- C12H8N2O4S in C2/c: r2SCAN+rVV10 cell volume V (Z = 4) 1096 Å³
- rhombohedral Ba₆Ni₅O₁₅ in R32, rhombohedral: r2SCAN meta-GGA cell volume V (hexagonal axes, Z = 3) 1087 Å³
- hexagonal tungsten monophosphide in P6₃/mmc, hexagonal: DFT (PBE) cell volume V (4 atoms) 71.81 Å³
- HoLuS2 in R-3m: DFT (PBE) cell volume V (hexagonal axes, 12 atoms) 241.1 Å³, volume per atom 20.09 Å³
- cubic perovskite caesium cadmium bromide in Pm3̄m, cubic: r2SCAN meta-GGA cell volume V 170.2 Å³, number of formula units Z 1
- triclinic potassium amidozincate in P1̄, triclinic: r2SCAN meta-GGA cell volume V 335.7 Å³, number of atoms in the cell 30
- TaAg2In in F-43m: DFT (PBEsol) cell volume V 287.5 Å³, number of formula units Z 4
- NaN3 in R-3m: PET-MAD-S 1.6 (machine-learned potential) cell volume V (hexagonal axes, Z = 3) 172.2 Å³, volume per atom 14.35 Å³
- rhombohedral HgIn₄P₄S in R3m, rhombohedral: HSE06 hybrid DFT cell volume V (hexagonal axes, 30 atoms) 772.6 Å³
- triclinic Be₂HgI₆In₂ in P1̄, triclinic: r2SCAN+rVV10 cell volume V (11 atoms) 385.7 Å³
- monoclinic Na₃O₈P₂Sc in C2/m, monoclinic: r2SCAN meta-GGA cell volume V (28 atoms) 329.6 Å³
- tetragonal AlCLaTi₂ in P4/mmm, tetragonal: PET-OMat-S (machine-learned potential) cell volume V 95.31 Å³, number of atoms in the cell 5, volume per atom 19.06 Å³
- tetragonal HfRuSi₂Ti in I4̄m2, tetragonal: r2SCAN meta-GGA cell volume V (Z = 2) 157.4 Å³
- Ag5InBiO6 in P312: DFT (PBEsol) cell volume V 189.3 Å³, number of formula units Z 1
- Li4Al3Ge3O12I in P-43n: r2SCAN meta-GGA cell volume V 664.2 Å³, number of atoms in the cell 46, volume per atom 14.44 Å³
- GeWO4 in Cmmm: HSE06 hybrid DFT cell volume V (12 atoms) 122.6 Å³, volume per atom 10.22 Å³